First-principles data

r2SCAN+U predicts that orthorhombic BaTb2NiO5 (space group Immm) (T = 300 K) has a lattice thermal conductivity within one 100 nm grain (a) of 3.4 W/(m K), a lattice thermal conductivity within one 100 nm grain (b) of 2.7 W/(m K) and a lattice thermal conductivity within one 100 nm grain (c) of 2.0 W/(m K).

r2SCAN+rVV10 gives rhombohedral Cs3Ho2Br9 (space group R-3c) (T = 300 K) a lattice thermal conductivity within one 100 nm grain (a) of 0.27 W/(m K), a lattice thermal conductivity within one 100 nm grain (b) of 0.27 W/(m K) and a lattice thermal conductivity within one 100 nm grain (c) of 0.33 W/(m K).

r2SCAN gives orthorhombic lithium magnesium germanate (Li2MgGeO4) (space group Pmn21) (T = 300 K) a lattice thermal conductivity within one 100 nm grain (a) of 15 W/(m K), a lattice thermal conductivity within one 100 nm grain (b) of 6.4 W/(m K) and a lattice thermal conductivity within one 100 nm grain (c) of 13 W/(m K).

r2SCAN gives trigonal Pb2(BO3)Br (space group P321) (T = 300 K) a lattice thermal conductivity within one 100 nm grain (a) of 0.97 W/(m K), a lattice thermal conductivity within one 100 nm grain (b) of 0.97 W/(m K) and a lattice thermal conductivity within one 100 nm grain (c) of 0.50 W/(m K).